{"formula": "BaIn₂O₄", "sg": "P2₁/m, monoclinic", "case": "Oᵢ, in the growth that favours it most", "xc": "r2SCAN with HSE06 band edges", "defect formation energy at the valence band maximum (q = +2) [eV]": 0.57, "defect formation energy at the valence band maximum (q = +1) [eV]": 1.28, "defect formation energy at the valence band maximum (q = 0) [eV]": 2.02, "defect formation energy at the valence band maximum (q = -1) [eV]": 4.26, "defect formation energy at the valence band maximum (q = -2) [eV]": 7.01}
{"formula": "Mg₃Ag₅", "sg": "Cmmm, orthorhombic", "xc": "r2SCAN", "bare Drude plasma energy [eV]": 8.27, "lowest bulk plasmon energy [eV]": 7.84, "quasi-static Q_LSPR (−ε_1/ε_2) at 633 nm": 2.1, "solar absorptance α_s (opaque) [%]": 15, "T_vis of a 10 nm film [%]": 36, "bandwidth of hyperbolic dispersion [eV]": 0.00}
{"formula": "TiGeO4", "sg": "Cmmm", "case": "+0.75% uniaxial strain along [001]", "xc": "r2SCAN", "remark": "without LO-TO splitting", "highest optical phonon frequency at Γ [1/cm]": 824}
{"formula": "Sn(SO4)2", "sg": "C2/m", "xc": "r2SCAN+rVV10", "V_zz at the Sn nucleus [×10²¹ V/m²]": -11.2, "Sn quadrupolar asymmetry parameter η_Q": 0.86, "V_zz at the S nucleus [×10²¹ V/m²]": -5.32, "S quadrupolar asymmetry parameter η_Q": 0.04, "magnitude of e²qQ/h at the S site [MHz]": 8.92, "max. NQR freq. (S) [MHz]": 4.46}
{"formula": "C₁₄H₁₀O₄", "sg": "P2/c, monoclinic", "xc": "r2SCAN+rVV10", "conduction-band effective mass 36° off the bc-plane normal [m_0]": 0.84, "electron m* (∥ b) [m_0]": 1.8, "m_e* at 22° from [101̄] [m_0]": 2.2}
{"formula": "HgIn₂IBr", "sg": "C2/m, monoclinic", "xc": "r2SCAN+rVV10", "volume per atom [Å³/atom]": 34.7}
{"formula": "AgMnBr₄", "sg": "C2/m, monoclinic", "xc": "r2SCAN+U+rVV10", "closest Mn–Br contact distance [Å]": 2.62, "closest Ag–Br contact distance [Å]": 2.65}
{"formula": "BaLaAuTe₂S", "sg": "Cmcm, orthorhombic", "xc": "HSE06", "calculated lowest direct bandgap [eV]": 1.71, "calculated E_g^SOC [eV]": 1.32, "calculated E_g^dir (with SOC) [eV]": 1.58}
{"formula": "Sr₂Mg₄InGe₃", "sg": "P4̄m2, tetragonal", "case": "neutral Ge_Mg (site 2 of 3), 30-atom cell, from the pure elements", "xc": "r2SCAN", "E_form [eV]": 1.27}
{"formula": "AlBiO₃", "sg": "C2/m, monoclinic", "case": "+2% biaxial strain in the (001) plane", "xc": "r2SCAN+D3(BJ)", "electron band mass [m_0]": 0.75}
{"formula": "Ni₂BiTe", "sg": "Pbcm, orthorhombic", "xc": "r2SCAN", "Re ε_r at 633 nm wavelength": -9.8, "ε_2 at 633 nm": 14}
{"formula": "CuZnGa", "sg": "P6̄2m, hexagonal", "xc": "r2SCAN-L", "remark": "doubtful: it includes the strain energy of another functional's geometry", "enthalpy of formation [eV/atom]": 0.01}
{"formula": "YPaSe₄", "sg": "C2/m, monoclinic", "case": "at 600 K", "xc": "r2SCAN+rVV10", "third-order force as a percentage of the second-order force for classical thermal displacements": 27, "four-phonon percentage of the total scattering rate of heat-carrying phonons": 17, "coherence contribution to lattice thermal conductivity in percent": 3}
{"formula": "Zr₃Ir₂PdIn₂Al", "sg": "Amm2, orthorhombic", "xc": "r2SCAN", "n(Zr 4d) per atom summed over filled states": 3.0, "DOS-weighted average of E − E_F over occupied Zr 4d states [eV]": -2.53, "n(Ir 5d) per atom summed over filled states": 8.0, "DOS-weighted average of E − E_F over occupied Ir 5d states [eV]": -3.03, "n(Pd 4d) per atom summed over filled states": 9.3, "DOS-weighted average of E − E_F over occupied Pd 4d states [eV]": -3.80}
{"formula": "Y8Pd24Al", "sg": "Pm-3m", "xc": "r2SCAN", "Fermi-level density of states [per eV per atom]": 0.20}
{"formula": "Bi₃InS₆", "sg": "R3m, rhombohedral", "case": "+4.5% biaxial strain in the (0001) plane, other dimensions held", "xc": "N12", "calculated direct band gap [eV]": 0.909}
{"formula": "CdBe₃SeTe₃", "sg": "R3m, rhombohedral", "case": "at 2 GPa", "xc": "HSE06", "calculated bandgap energy [eV]": 2.71}
{"formula": "InGaBP₃", "sg": "Cm, monoclinic", "case": "(010) facet, 9.1 Å film", "xc": "r2SCAN", "surface ionisation energy [eV]": 5.46}
{"formula": "Ti₃N₂", "sg": "R3̄m, rhombohedral", "case": "on the lattice of Hf3N2", "xc": "PET-OMat-S (machine-learned potential)", "remark": "without LO-TO splitting", "highest optical phonon frequency at Γ [1/cm]": 439}
{"formula": "K₂AgAs", "sg": "Cmcm, orthorhombic", "xc": "r2SCAN+rVV10 shifted to the HSE06 gap", "calculated absorption onset energy minus bandgap [eV]": 0.40, "absorption threshold for vertical transitions at α = 10 μm⁻¹ [eV]": 2.41, "589 nm absorption coefficient due to k-conserving transitions [per μm]": 0.37, "ideal solar cell efficiency for a 0.5 μm thick absorber with direct absorption only [%]": 16.2}
{"formula": "MgPb3S3Se", "sg": "R3m", "xc": "PBEsol", "VRH shear modulus G [GPa]": 30.54, "aggregate Young's modulus Y (VRH) [GPa]": 78.66, "elastic modulus C11 [GPa]": 93.98, "elastic modulus C12 [GPa]": 40.95, "elastic modulus C13 [GPa]": 47.69}
{"formula": "ScCu₅", "sg": "F4̄3m, cubic", "case": "Ti_Sc, 1 in 4", "xc": "AM05", "DOS near E_F (about ±0.4 eV) [states/eV per atom]": 0.531}
{"formula": "Y2SbH3", "sg": "C2/m", "xc": "r2SCAN", "hole effective mass along the a axis [m_0]": 0.20, "hole effective mass perpendicular to the ab plane [m_0]": 0.30, "hole effective mass along the b axis [m_0]": 0.58}
{"formula": "KRbNaBiF₆", "sg": "F4̄3m, cubic", "xc": "HSE06+BSE", "lowest direct exciton binding energy [eV]": 1.938, "energy of the lowest optically active exciton [eV]": 4.429, "index of refraction n at a wavelength of 589 nm accounting for electron-hole attraction": 1.634}
{"formula": "BaAuSn", "sg": "P6₃/mmc, hexagonal", "xc": "PBEsol+D3(BJ)", "DOS near E_F (about ±0.2 eV) [states/eV per atom]": 1.031}
{"formula": "Ba₂Mg₃CdSb₄", "sg": "C222, orthorhombic", "xc": "SCAN", "remark": "doubtful: it includes the strain energy of another functional's geometry", "enthalpy of formation [eV/atom]": -0.78}
{"formula": "BaNd₂S₄", "sg": "Pnma, orthorhombic", "xc": "r2SCAN", "remark": "4f levels left out", "calculated E_P at the smallest direct gap [eV]": 0.00}
{"formula": "orthorhombic lead antimonate", "sg": "Ima2, orthorhombic", "xc": "r2SCAN", "avg. Bader charge (Pb) [e]": 1.45, "avg. Bader charge (Sb) [e]": 3.08, "avg. Bader charge (O) [e]": -1.29}
{"formula": "BeTe (beryllium telluride)", "sg": "Pnnm, orthorhombic", "xc": "r2SCAN+rVV10", "enthalpy of formation [eV/atom]": -0.38}
{"formula": "C4H12I4N2", "sg": "P-1", "xc": "GW (G0W0 from r2SCAN)", "calculated direct band gap [eV]": 3.945}
{"formula": "Y₅AlSe₄", "sg": "I4/m, tetragonal", "xc": "r2SCAN", "absorptive part ε_2 of the interband dielectric function averaged from 800 to 2500 nm": 13}
{"formula": "P4/mmm NbIr(100) on I4/mmm Bi2O2Te(103), fit 2", "xc": "r2SCAN+rVV10 with HSE06 band edges", "remark": "this method failed a lab check: a barrier's change between two metals on one substrate", "hole Schottky barrier [eV]": 0.704}